Crystal & Space group & System & experiment & Theory & Remark & Result \\
\hline
NpPd2Si2(100) surface & #139 & film 4.0 angstroms in thickness & - & PBEsol+SOC & not the ground state & density of states within about 0.2 eV of the Fermi energy 1.489 states/eV per atom \\
WIr2Ga & - & (110) film, thickness of about 10 Å, with substitution of the outermost Ga by In & - & DFT (PBEsol) & - & density of states within about 0.2 eV of the Fermi energy 0.641 states/eV per atom \\
Rh5CuAl4(110) surface & #123 & film 4.2 angstroms in thickness & - & HSE06 hybrid DFT & - & density of states within about 0.2 eV of the Fermi energy 0.387 states/eV per atom \\
Ce2BiO2 & #139 & - & - & WC & - & density of states within about 0.2 eV of the Fermi energy 3.230 states/eV per atom; DOS spin polarization near EF 90.50 %; largest on-site spin moment 0.512 μB \\
Pb2MgZnSe4 & #47 & - & - & DFT-LDA & - & density of states within about 0.2 eV of the Fermi energy 0.179 states/eV per atom \\
Ti5Se3S & Cm & - & - & r2SCAN meta-GGA & - & density of states within about 0.2 eV of the Fermi energy 0.717 states/eV per atom \\
Cu7Al & R-3m & (11-20) surface, 5.2 Å film & - & DFT-LDA & doubtful: the k-mesh, or the interpolation on it, may be too coarse & density of states within about 0.2 eV of the Fermi energy 0.338 states/eV per atom \\
LiMn3S4F2 & #164 & uniaxial strain ∥ [11-20]: +1% & - & DFT-LDA & - & density of states within about 0.2 eV of the Fermi energy 0.393 states/eV per atom; DOS spin polarization near EF 65.20 %; largest on-site spin moment 4.208 μB \\
CoPdAg2In & #156 & (0001) biaxial strain, ε = +1.6% & - & r2SCAN+rVV10 & - & density of states within about 0.2 eV of the Fermi energy 0.491 states/eV per atom; DOS spin polarization near EF -26.84 %; largest on-site spin moment 2.101 μB; strain energy per atom 4.870 meV per atom; half-trace of the in-plane stress tensor (compression negative) 2.659 GPa \\
Mn2CoAl2B2(100) surface & #65 & film 7.1 angstroms in thickness & - & r2SCAN meta-GGA & - & density of states within about 0.2 eV of the Fermi energy 0.471 states/eV per atom; DOS spin polarization near EF -11.63 %; largest on-site spin moment 3.324 μB \\
W2V2Si3Ge & #6 & in the W2Ti2Si3Ge lattice & - & DFT (PBEsol) & - & density of states within about 0.2 eV of the Fermi energy 0.779 states/eV per atom \\
Sc2RhGa3(10-10) surface & #194 & film 4.5 angstroms in thickness & - & HSE06 hybrid DFT & - & density of states within about 0.2 eV of the Fermi energy 0.436 states/eV per atom \\
Mg5Li & #189 & - & - & DFT-LDA & - & density of states within about 0.2 eV of the Fermi energy 0.335 states/eV per atom \\
Zn4S2SeTe & #99 & - & - & HSE06 hybrid DFT & - & density of states within about 0.2 eV of the Fermi energy 0.088 states/eV per atom \\
rock-salt CoO & #225 & (110) biaxial strain, ε = -0.8% & unstrained CoO (rock salt, Fm-3m): ordered moment 3.8 μB (for Co) & PBEsol+SOC & not the ground state & density of states within about 0.2 eV of the Fermi energy 1.943 states/eV per atom; largest on-site spin moment 2.376 μB; largest magnitude of the atomic orbital moment μL 0.185 μB \\
Mn2InGa & P4/mmm & - & - & PBEsol+SOC & - & density of states within about 0.2 eV of the Fermi energy 0.455 states/eV per atom; largest on-site spin moment 2.520 μB; largest magnitude of the atomic orbital moment μL 0.020 μB \\
NbSi2O6 & P-31m & +1.5% uniaxial strain along [0001], other dimensions held & - & SCAN+rVV10 & - & density of states within about 0.2 eV of the Fermi energy 0.648 states/eV per atom; strain energy per atom 2.473 meV per atom; tension-positive uniaxial stress 6.099 GPa \\
Ti2Te3 & #148 & (10-10) biaxial strain, ε = +3% & - & DFT-LDA & - & density of states within about 0.2 eV of the Fermi energy 0.842 states/eV per atom \\
Ti3V3C4 & #156 & - & - & r2SCAN meta-GGA & - & density of states within about 0.2 eV of the Fermi energy 0.445 states/eV per atom; DOS spin polarization near EF 1.71 %; largest on-site spin moment 0.735 μB \\
VTe2 & #186 & - & - & rev-vdW-DF2 & - & density of states within about 0.2 eV of the Fermi energy 0.661 states/eV per atom; DOS spin polarization near EF -0.65 %; largest on-site spin moment 0.799 μB \\
Ti4SnN2O(11-20) surface & #187 & film 4.6 angstroms in thickness & - & DFT (PBEsol) & - & density of states within about 0.2 eV of the Fermi energy 0.865 states/eV per atom \\
TaW2MoAs4 & #38 & - & - & r2SCAN meta-GGA & - & density of states within about 0.2 eV of the Fermi energy 0.385 states/eV per atom \\
TiVGe & #25 & - & - & HISS & - & density of states within about 0.2 eV of the Fermi energy 0.415 states/eV per atom \\
Pt & - & - & plasma energy 5.15 eV (fcc, optical) & AM05 & - & density of states within about 0.2 eV of the Fermi energy 1.778 states/eV per atom; average Fermi velocity 4.343 10⁵ m/s; directionally averaged bare plasma frequency 8.969 eV; product of resistivity and electron mean free path, averaged over directions 3.403 10⁻¹⁶ Ω m² \\
blue gold (AuIn2) & - & - & - & AM05 & - & density of states within about 0.2 eV of the Fermi energy 0.349 states/eV per atom; average Fermi velocity 11.38 10⁵ m/s \\
Nb4Zn3 & #191 & - & - & DFT (PBEsol) & - & density of states within about 0.2 eV of the Fermi energy 0.545 states/eV per atom; Voigt–Reuss–Hill shear modulus 100.2 GPa; modulus of elasticity (Hill average) 251.8 GPa; second-order elastic constant C11 313.8 GPa; second-order elastic constant C12 89.00 GPa; second-order elastic constant C13 104.1 GPa \\
Mg2Pd & #139 & in the Ti2Pd lattice & - & optB86b-vdW & - & density of states within about 0.2 eV of the Fermi energy 0.335 states/eV per atom; average Fermi velocity 8.451 10⁵ m/s \\
Pt5Ni & - & (010) film, about 12 Å thick & - & optB86b-vdW & - & density of states within about 0.2 eV of the Fermi energy 1.651 states/eV per atom; DOS spin polarization near EF -31.98 %; largest on-site spin moment 0.722 μB \\
BaMnPF(100) surface & #129 & film 3.9 angstroms in thickness & - & DFT-LDA & - & density of states within about 0.2 eV of the Fermi energy 0.708 states/eV per atom; DOS spin polarization near EF -53.44 %; largest on-site spin moment 3.239 μB \\
Mo6PtCu & #200 & - & - & HSE06 hybrid DFT & - & density of states within about 0.2 eV of the Fermi energy 0.585 states/eV per atom \\
CrCo3 & Pm-3m & - & - & r2SCAN+SOC & - & density of states within about 0.2 eV of the Fermi energy 1.382 states/eV per atom \\
Y2Ru3Cu & R-3m & - & - & BEEF-vdW & - & density of states within about 0.2 eV of the Fermi energy 1.147 states/eV per atom \\